{"compound": "ScBi3Se4Cl4", "space_group": "Cm, #8", "method": "r²SCAN+D3(BJ)", "cell volume [Å³]": 692.1, "number of formula units Z": 2}
{"compound": "CaYPt2", "space_group": "P4/mmm, #123", "method": "r²SCAN", "cell volume V [Å³]": 84.47, "number of formula units Z": 1}
{"compound": "Si7C", "space_group": "Amm2, #38", "method": "HSE", "unit-cell volume (16 atoms) [Å³]": 277.8, "volume per atom [Å³]": 17.36}
{"compound": "Pd3Ag", "space_group": "P63/mmc, #194", "method": "MACE-MPA-0 (machine-learned potential)", "unit cell volume [Å³]": 129.1, "number of formula units Z": 2}
{"compound": "LiMg2O2", "space_group": "R-3m", "method": "r²SCAN+rVV10", "unit cell volume (hexagonal axes) [Å³]": 342.3, "number of atoms in the cell": 30, "volume per atom [Å³]": 11.41}
{"compound": "CoPtGe", "space_group": "F-43m, #216", "method": "r²SCAN", "unit cell volume (12 atoms) [Å³]": 176.6}
{"compound": "body-centered tetragonal indium metal", "method": "r²SCAN", "unit cell volume [Å³]": 52.46, "number of atoms in the cell": 2, "volume per atom [Å³]": 26.23}
{"compound": "HgZnTe2", "space_group": "I-42d, #122", "method": "LDA", "cell volume [Å³]": 481.6, "number of atoms in the cell": 16, "volume per atom [Å³]": 30.10}
{"compound": "BaAuZnGe2", "space_group": "I4mm, #107", "method": "r²SCAN", "volume of the unit cell [Å³]": 224.9, "number of atoms in the cell": 10}
{"compound": "Ba2LaRuO6", "space_group": "R-3, #148", "method": "r²SCAN", "unit cell volume (hexagonal axes) [Å³]": 470.7, "number of formula units Z": 3, "volume per atom [Å³]": 15.69}
{"compound": "elemental lithium", "space_group": "Fm-3m, #225", "method": "LDA", "unit cell volume [Å³]": 74.81, "number of atoms in the cell": 4}
{"compound": "Ba2CaRhV2F14", "space_group": "C2/c, #15", "method": "r²SCAN+U", "cell volume [Å³]": 1120, "number of formula units Z": 4, "volume per atom [Å³]": 14.00}
{"compound": "WTiCN", "space_group": "P2/m", "method": "PET-OMat-S (machine-learned potential)", "cell volume V (8 atoms) [Å³]": 80.16}
{"compound": "Na2NiMnF6", "space_group": "P21/c, #14", "method": "GGA-PBE", "volume of the conventional unit cell [Å³]": 249.2, "number of formula units Z": 2}
{"compound": "trimanganese silicide", "space_group": "Pm-3m, #221", "method": "GGA-PBEsol", "volume of the unit cell (Z = 1) [Å³]": 44.31}
{"compound": "VPdCuP2", "space_group": "Pnma", "method": "r²SCAN+rVV10", "cell volume (40 atoms) [Å³]": 540.0}
{"compound": "TaNbC2", "space_group": "P4/mmm, #123", "method": "r²SCAN", "unit-cell volume [Å³]": 44.70, "number of atoms in the cell": 4}
{"compound": "Cu3AlP2", "space_group": "I-42d, #122", "method": "r²SCAN+rVV10", "volume of the conventional unit cell [Å³]": 339.6, "number of formula units Z": 4}
{"compound": "Ga2PSb", "space_group": "P-4m2, #115", "method": "SevenNet-l3i5 (machine-learned potential)", "unit cell volume [Å³]": 99.74, "number of formula units Z": 1}
{"compound": "BaSr2I6", "space_group": "C2/m, #12", "method": "r²SCAN+rVV10", "unit-cell volume (18 atoms) [Å³]": 850.7}
{"compound": "WSeS", "space_group": "R3m", "method": "HSE06+D3", "cell volume V (hexagonal axes) [Å³]": 159.8, "number of atoms in the cell": 9}
{"compound": "C4H12Si", "space_group": "Pnma, #62", "method": "HSE06+D3", "cell volume V [Å³]": 633.2, "number of formula units Z": 4}
{"compound": "Zn4SeTe3", "space_group": "Cmmm, #65", "method": "r²SCAN", "conventional cell volume (16 atoms) [Å³]": 357.3, "volume per atom [Å³]": 22.33}
{"compound": "ZrPdBi", "space_group": "F-43m, #216", "method": "GGA-PBE", "cell volume [Å³]": 281.2, "number of atoms in the cell": 12}